Computed values

## zinc selenide (R3m)
DFT-r2SCAN results
largest linear electro-optic coefficient: 2.73 pm/V
maximum n³r: 43.9 pm/V
highest n³r normalized by the relative permittivity in the field direction: 4.58 pm/V

## ZnBeSe2 (Pna21)
DFT-r2SCAN results
largest linear electro-optic coefficient: 1.22 pm/V
maximum n³r: 18.1 pm/V
highest n³r normalized by the relative permittivity in the field direction: 2.04 pm/V

## ordered Sn₀.₅Ge₀.₅Se (Pmc2₁)
r2SCAN and r2SCAN+rVV10 results
largest linear electro-optic coefficient: 8.54 pm/V
maximum n³r: 459 pm/V
highest n³r normalized by the relative permittivity in the field direction: 15.7 pm/V

## LiSr₃Be₃B₃O₉F₄ (R3m)
DFT-r2SCAN results
largest linear electro-optic coefficient: 0.90 pm/V
maximum n³r: 3.60 pm/V
highest n³r normalized by the relative permittivity in the field direction: 0.49 pm/V